[DFT-LDA] TaS2 in R-3m: volume of the conventional unit cell (hexagonal axes) = 167.8 Å³, number of atoms in the cell = 9